First-principles data

Task: estimate the HSE06 result for a S atom occupying an O lattice site adjacent to a Sn atom occupying a Hf lattice site in monoclinic HfO2 (remark: S_O–Sn_Hf(+8) has rearranged away from the named sites; the host may rearrange around S_O–Sn_Hf(+8); S_O–Sn_Hf(+8) may not be converged; S_O(+8) may not be converged; a level of S_O–Sn_Hf may be missing).
Answer: complex binding energy (S(O)^{8+} + Sn(Hf)^{0} → (S(O)-Sn(Hf))^{8+}, positive means attraction) 0.05 eV

Q: What does r2SCAN+rVV10 shifted to the HSE06 gap give for Br5 La1 Ra1 (C2/c)?
A: The refractive index n (λ → ∞) is 1.95, the clamped-ion dielectric permittivity ε(∞) is 3.82, the index of refraction at 589 nm is 2.00, the double refraction at long wavelengths is 0.043, the birefringence at a wavelength of 589 nm is 0.047 and the Abbe no. is 29.

Q: What does r2SCAN give for La2 Ni3 P4 Pd1 (P-4m2)?
A: The product of resistivity and electron mean free path along the least favourable axis is 43.6 ×10⁻¹⁶ Ω m².

Task: estimate the PBEsol result for Ca1 Cl3 Rb1 (P4/mbm) (fixed RbSrCl3 cell).
Answer: calculated VBM–CBM gap 4.84 eV

Task: estimate the r2SCAN result for O14 Os3 Sn15 (Cm).
Answer: r2SCAN gap without SOC 1.97 eV

Q: What does r2SCAN give for tetragonal BaO2 (I4/mmm)?
A: The energy above the hull (EAH) is 0.0 meV/atom, the E_coh is 4.66 eV per atom and the density ρ is 5.65 g/cm^3.
Experimentally, it has a density of 5.43 g/cm³ (tetragonal).

Task: estimate the r2SCAN+rVV10 result for glassy Si15.8Y9.6Al8.8B2.6O63.2 (remark: a learned potential made the glass).
Answer: electronic dielectric constant 2.78 and static dielectric constant κ 8.46

Task: estimate the r2SCAN result for Co3 Ge4 La2 Zn1 (P-4m2).
Answer: Fermi-level DOS projected onto La 5d orbitals (per eV per La atom) 0.61, Fermi-level DOS projected onto La 4f orbitals (per eV per La atom) 0.092, Fermi-level DOS projected onto Co 3d orbitals (per eV per Co atom) 1.00, Fermi-level DOS projected onto Zn 3d orbitals (per eV per Zn atom) 0.008, Fermi-level DOS projected onto Ge 4s orbitals (per eV per Ge atom) 0.026 and Fermi-level DOS projected onto Ge 4p orbitals (per eV per Ge atom) 0.31

Q: What does r2SCAN with HSE06 band edges give for a W atom occupying a Ta lattice site in O25 Ta9 V1 (I-4) (at (0, 0, 0), Wyckoff 2a) (remark: further charges may be stable)?
A: The number of unpaired electrons (q = +1) is 0.00 and the number of unpaired electrons (q = 0) is 1.

Q: What does r2SCAN's bands fitted to HSE06's (with spin-orbit coupling) give for ordered Mg0.5Cd0.5Te0.75Se0.25 (C2)?
A: The input bandgap (HSE06+SOC) is 2.10 eV.

Q: What does HSE06 give for cubic InSb(110)/tetragonal HgCdTe2(100) [zincblende (110)], fit 2 (remark: not checked against measurements)?
A: The valence band offset Ev(InSb) − Ev(HgCdTe2) is 0.50 eV and the conduction band offset Ec(InSb) − Ec(HgCdTe2) is 0.13 eV.

Task: estimate the r2SCAN+rVV10 result for ordered CdTe0.5S0.5 (I-42d).
Answer: per-axis rms displacement of Cd atoms from equilibrium at 0 K 0.048 angstrom, per-axis rms displacement of Te atoms from equilibrium at 0 K 0.042 angstrom and per-axis rms displacement of S atoms from equilibrium at 0 K 0.054 angstrom

Q: What does r2SCAN give for ordered Mg0.5Hg0.5O (R-3m)?
A: The energy above the hull (EAH) is 0.0 meV/atom, the E_coh is 3.65 eV per atom, the density ρ is 8.00 g/cm^3 and the formation enthalpy with spin-orbit coupling is -1.705 eV per atom.

Task: estimate the r2SCAN result for Ba24 Sr5 (Cm).
Answer: mean Bader effective charge QB of Ba -0.07 e and mean Bader effective charge QB of Sr 0.36 e

Q: What does r2SCAN with HSE06 band edges give for Cl on O's site in CsSm(CO3)2 (C2/c) (site 8f at 0.09 0.38 0.1)?
A: The 0–0 transition energy for hole capture starting from charge state 0 is 3.35 eV, the reorganisation energy λ for hole capture by a centre of charge 0 is 2.54 eV, the ⟨ħω⟩ (h⁺ capture, initial q = 0) is 71 meV and the classical barrier for nonradiative hole capture in charge state 0 is 0.07 eV.

Task: estimate the r2SCAN result for F4 Pa1 (P-42_1c).
Answer: net magnetization 0.20 μ_B/atom

Q: What does r2SCAN + spin-orbit coupling give for Ag2 O11 Te4 (P-1) (remark: The holes are so heavy that they may hop rather than move in bands, which the calculation assumes)?
A: The intrinsic σ/τ along the most conductive axis at 900 K is 0.00019 ×10¹⁸ per Ω m s, the electrical conductivity divided by relaxation time (undoped, second-best conducting axis, 900 K) is 9.6e-05 ×10¹⁸ per Ω m s and the σ3/τ (undoped, 900 K) is 5.7e-05 ×10¹⁸ per Ω m s.

Task: estimate the r2SCAN+U result for Mo1 O6 Sb2 (Fmm2).
Answer: bulk modulus B 42 GPa

Q: What does r2SCAN give for ordered Sc3Ag2Al0.5In0.5 (I4/mmm) (fixed Sc6Cu4AlIn cell)?
A: The N(E) within ~0.4 eV of EF is 0.692 states/eV per atom.

Q: What does r2SCAN give for P3 Tc2 (C2/m)?
A: The optical reflectivity R at 450 nm is 43 %, the optical reflectivity R at 550 nm is 44 %, the optical reflectivity R at 633 nm is 42 % and the optical reflectivity R at 650 nm is 42 %.

Q: What does r2SCAN+rVV10 give for Ag1 Rb2 S8 U3 (Cm)?
A: The conduction-band effective mass is 1.30 m₀.

Task: estimate the r2SCAN result for Ba1 Pd1 Si1 (P2_13) (remark: metallic, and in good metals electrons carry most of the heat).
Answer: electronic part of the thermal conductivity at 300 K derived from the electrical resistivity via the W–F law 19 W m-1 K-1, ratio of bulk modulus to shear modulus 2.55, longitudinal wave speed cL 4.15 km/s, vt 2.10 km/s, average sound velocity 2.36 km/s, TD 240 K and κL,min 0.54 W m-1 K-1

Q: What does rev-vdW-DF2 give for Sr4As2ClBr (P2/m) (-1% biaxial strain in the (100) plane)?
A: The calculated direct gap Eg,dir is 1.137 eV.

Task: estimate the r2SCAN result for amorphous Ni41Cu24Al23P12 (remark: a learned potential made the glass; this method failed its lab check).
Answer: total thermal conductivity (T = 100 K) 2.17 W m-1 K-1, total thermal conductivity (T = 150 K) 3.10 W m-1 K-1, total thermal conductivity (T = 200 K) 3.97 W m-1 K-1, total thermal conductivity (T = 250 K) 4.83 W m-1 K-1, total thermal conductivity (T = 400 K) 7.36 W m-1 K-1 and total thermal conductivity (T = 500 K) 9.01 W m-1 K-1

Q: What does r2SCAN give for pyroxene-type BiGaO3 (-0.75% (010) biaxial strain)?
A: The lowest zone-centre optic mode frequency (negative when imaginary) is 22.26 cm-1, the mean electronic dielectric constant ε∞ is 4.796 and the directionally averaged long-wavelength refractive index is 2.190.

Task: estimate the r2SCAN result for B2 C1 Er1 Ni2 (I4/mmm).
Answer: electron occupation of the 5d subshell per erbium atom 2.0, normalized first moment of the occupied Er 5d projected density of states about EF -4.23 eV, electron occupation of the 3d subshell per nickel atom 8.7, normalized first moment of the occupied Ni 3d projected density of states about EF -2.66 eV, electron occupation of the 2p subshell per boron atom 2.6 and normalized first moment of the occupied B 2p projected density of states about EF -5.01 eV

Task: estimate the r2SCAN result for CaPtAl2Si (I4mm).
Answer: mean Bader effective charge QB of Ca 1.42 e, mean Bader effective charge QB of Pt -3.15 e, mean Bader effective charge QB of Al 1.81 e and mean Bader effective charge QB of Si -1.89 e

Q: What does r2SCAN give for Ag1 Al1 Ba1 Sn2 (I-4m2)?
A: The density ρ is 6.24 g/cm^3.

Task: estimate the r2SCAN+U result for F5 O1 V2 (P1).
Answer: electron occupation of the 3d subshell per vanadium atom 2.9, V 3d-band center vs. VBM (occupied states) -3.17 eV, electron occupation of the 2p subshell per oxygen atom 4.6, O 2p-band center vs. VBM (occupied states) -3.88 eV, electron occupation of the 2p subshell per fluorine atom 5.6 and F 2p-band center vs. VBM (occupied states) -5.01 eV

Task: estimate the HSE06 result for Pb vacancy in β-PbO (Pbcm).
Answer: trap level Et − Ev (0/2-) 0.87 eV and trap depth Ec − Et (0/2-) 2.08 eV

Task: estimate the r2SCAN+U result for V4O5F7 (P1).
Answer: bulk modulus B 34 GPa

Task: estimate the r2SCAN+U result for SrPuIrO6 (P-31c).
Answer: shortest Ir–O distance 1.96 angstrom, shortest Pu–O distance 2.15 angstrom and shortest Sr–O distance 2.53 angstrom